Computed values

We ran r²SCAN on SrCaY2S4 in P2/m and found that its mean Bader basin volume (Sr) is 17.8 Å³, its mean Bader basin volume (Ca) is 13.7 Å³, its mean Bader basin volume (Y) is 15.5 Å³ and its mean Bader basin volume (S) is 30.1 Å³.
When Ti$_4$Ni$_2$Al$_5$ in P2/m is calculated with r²SCAN, the mean Bader basin volume (Ti) is 11.2 Å³, the mean Bader basin volume (Ni) is 17.8 Å³ and the mean Bader basin volume (Al) is 17.7 Å³.
We ran r2SCAN+rVV10 on Ca$_3$Bi$_2$F in Pnma and found that its mean Bader basin volume (Ca) is 15.0 Å³, its mean Bader basin volume (Bi) is 53.1 Å³ and its mean Bader basin volume (F) is 15.1 Å³.
When Sc$_5$Pt$_2$Sb in I4/mcm is calculated with r²SCAN, the mean Bader basin volume (Sc) is 13.0 Å³, the mean Bader basin volume (Pt) is 31.2 Å³ and the mean Bader basin volume (Sb) is 39.8 Å³.
When Sc2RuCuGa4 in Amm2 is calculated with r²SCAN, the mean Bader basin volume (Sc) is 11.5 Å³, the mean Bader basin volume (Ru) is 21.3 Å³, the mean Bader basin volume (Cu) is 16.1 Å³ and the mean Bader basin volume (Ga) is 17.4 Å³.
We ran r²SCAN on ZrCu$_3$Zn$_2$ in P6$_3$/mmc and found that its mean Bader basin volume (Zr) is 14.4 Å³, its mean Bader basin volume (Cu) is 14.4 Å³ and its mean Bader basin volume (Zn) is 13.8 Å³.
When Cs$_4$Ag$_3$CuF$_{12}$ in Im$\bar{3}$m is calculated with r2SCAN+U, the mean Bader basin volume (Cs) is 30.3 Å³, the mean Bader basin volume (Ag) is 15.5 Å³, the mean Bader basin volume (Cu) is 7.3 Å³ and the mean Bader basin volume (F) is 13.5 Å³.
We ran r²SCAN on K$_2$PbSc$_2$O$_6$ in C2/m and found that its mean Bader basin volume (K) is 19.1 Å³, its mean Bader basin volume (Pb) is 14.4 Å³, its mean Bader basin volume (Sc) is 8.6 Å³ and its mean Bader basin volume (O) is 16.0 Å³.
When CaRhSi$_3$ in I4mm is calculated with r²SCAN, the mean Bader basin volume (Ca) is 13.0 Å³, the mean Bader basin volume (Rh) is 22.7 Å³ and the mean Bader basin volume (Si) is 16.7 Å³.
We ran r²SCAN on LaAsO3 in R3m and found that its mean Bader basin volume (La) is 21.4 Å³, its mean Bader basin volume (As) is 21.5 Å³ and its mean Bader basin volume (O) is 18.1 Å³.
When Ca$_3$LaSi$_8$ in P$\bar{4}$m2 is calculated with r²SCAN, the mean Bader basin volume (Ca) is 14.0 Å³, the mean Bader basin volume (La) is 22.1 Å³ and the mean Bader basin volume (Si) is 23.4 Å³.
When ordered Ba$_{0.75}$Sr$_{0.25}$Pd$_2$ in R3m is calculated with r²SCAN, the mean Bader basin volume (Ba) is 23.1 Å³, the mean Bader basin volume (Sr) is 17.8 Å³ and the mean Bader basin volume (Pd) is 20.8 Å³.
When Pt$_2$Cm$_5$O$_{12}$ in C2/m is calculated with r²SCAN, the mean Bader basin volume (Pt) is 12.2 Å³, the mean Bader basin volume (Cm) is 17.1 Å³ and the mean Bader basin volume (O) is 13.3 Å³.
When YAu$_{11}$Ga in C2/m is calculated with r²SCAN, the mean Bader basin volume (Y) is 16.3 Å³, the mean Bader basin volume (Au) is 19.6 Å³ and the mean Bader basin volume (Ga) is 11.9 Å³.
We ran r²SCAN on Mo$_2$Mn$_4$Al$_3$C$_3$ in C2/c and found that its mean Bader basin volume (Mo) is 15.3 Å³, its mean Bader basin volume (Mn) is 11.6 Å³, its mean Bader basin volume (Al) is 12.7 Å³ and its mean Bader basin volume (C) is 9.3 Å³.
When Sr$_2$Ag$_2$Sn$_3$ in Cmcm is calculated with r²SCAN, the mean Bader basin volume (Sr) is 20.6 Å³, the mean Bader basin volume (Ag) is 24.4 Å³ and the mean Bader basin volume (Sn) is 34.5 Å³.